Calculated properties

MgGa4Sn in P-1; DFT (r2SCAN); E above hull: 113 meV per atom; cohesive energy of the solid: 2.69 eV/atom; DOS at the Fermi level: 0.31 per eV per atom; unenhanced Sommerfeld coefficient γ: 4.32 mJ/(mol K²); calculated density: 5.54 g/cm3; formation energy with SOC: 0.034 eV/atom
RbAu3Tl4 in P4/mmm; DFT (r2SCAN); E above hull: 15 meV per atom; cohesive energy of the solid: 2.57 eV/atom; DOS at the Fermi level: 0.41 per eV per atom; unenhanced Sommerfeld coefficient γ: 7.68 mJ/(mol K²); calculated density: 10.88 g/cm3; formation energy with SOC: -0.130 eV/atom
Mg2In in Pmmn; DFT (r2SCAN); E above hull: 9 meV per atom; cohesive energy of the solid: 2.06 eV/atom; DOS at the Fermi level: 0.31 per eV per atom; unenhanced Sommerfeld coefficient γ: 2.19 mJ/(mol K²); calculated density: 3.99 g/cm3
YSc in Pnma; DFT (r2SCAN); E above hull: 34 meV per atom; cohesive energy of the solid: 4.04 eV/atom; DOS at the Fermi level: 0.87 per eV per atom; unenhanced Sommerfeld coefficient γ: 4.10 mJ/(mol K²); calculated density: 3.80 g/cm3
Sc4B3C4 in Cmmm; DFT (r2SCAN); E above hull: 24 meV per atom; cohesive energy of the solid: 6.60 eV/atom; DOS at the Fermi level: 0.25 per eV per atom; unenhanced Sommerfeld coefficient γ: 6.4 mJ/(mol K²); calculated density: 3.48 g/cm3
NiPd2I6 in C2/m; r2SCAN+U+rVV10; E above hull: 65 meV per atom; DOS at the Fermi level: 0.08 per eV per atom; unenhanced Sommerfeld coefficient γ: 1.71 mJ/(mol K²); calculated density: 5.87 g/cm3; formation energy with SOC: -0.198 eV/atom
La2CrC2 in C2/m; DFT (r2SCAN); E above hull: 79 meV per atom; cohesive energy of the solid: 5.47 eV/atom; DOS at the Fermi level: 0.35 per eV per atom; unenhanced Sommerfeld coefficient γ: 4.20 mJ/(mol K²); calculated density: 6.32 g/cm3
Y2Mo2C3 in C2/m; DFT (r2SCAN); E above hull: 0.0 meV per atom; cohesive energy of the solid: 6.50 eV/atom; DOS at the Fermi level: 0.22 per eV per atom; unenhanced Sommerfeld coefficient γ: 3.64 mJ/(mol K²); calculated density: 6.49 g/cm3
Cu6Zn5Ga in Cmmm; DFT (r2SCAN); E above hull: 13 meV per atom; cohesive energy of the solid: 2.90 eV/atom; DOS at the Fermi level: 0.22 per eV per atom; unenhanced Sommerfeld coefficient γ: 6.1 mJ/(mol K²); calculated density: 8.59 g/cm3
TaWIr6 in P4/mmm; DFT (r2SCAN); E above hull: 31 meV per atom; cohesive energy of the solid: 7.86 eV/atom; DOS at the Fermi level: 0.38 per eV per atom; unenhanced Sommerfeld coefficient γ: 7.20 mJ/(mol K²); calculated density: 21.5 g/cm3; formation energy with SOC: -0.526 eV/atom
Sr3GaAlSi2 in Imm2; DFT (r2SCAN); E above hull: 0.0 meV per atom; cohesive energy of the solid: 3.56 eV/atom; DOS at the Fermi level: 0.27 per eV per atom; unenhanced Sommerfeld coefficient γ: 4.55 mJ/(mol K²); calculated density: 3.60 g/cm3
Cr3Pt in Pm-3n; DFT (r2SCAN); E above hull: 93 meV per atom; cohesive energy of the solid: 4.18 eV/atom; DOS at the Fermi level: 0.59 per eV per atom; unenhanced Sommerfeld coefficient γ: 5.56 mJ/(mol K²); calculated density: 10.45 g/cm3; formation energy with SOC: -0.147 eV/atom